HfSe$_2$S(001) slab (P2$_1$/m, monoclinic), outermost layer 2 Se, subsurface Hf / r2SCAN+rVV10 / E$_{cleav}$ 22.6 meV Å⁻² / mean of the two principal surface stresses (tension positive) 0.1 N/m
Cu$_2$Ca$_3$O$_4$Br$_2$(001) slab (I4/mmm, tetragonal), outermost layer Br, subsurface Ca / r2SCAN+rVV10 / E$_{cleav}$ 18.8 meV Å⁻² / mean of the two principal surface stresses (tension positive) 0.3 N/m